First-principles data

With r2SCAN, we obtain for HfP2O7 (Pnnm) a ΔE_hull of 20 meV atom⁻¹, a cohesion energy of 6.17 eV per atom, a crystallographic density D_x of 3.78 g/cm^3 and a ΔH_f (incl. SOC) of -2.864 eV per atom. Experiment gives HfP2O7 (Pa-3) a density of 4.278 g/cm³ (X-ray).
With M11-L, we obtain for ZnGeAs2 (R3m) a N(E) within ~0.2 eV of E_F of 0.127 states/eV per atom.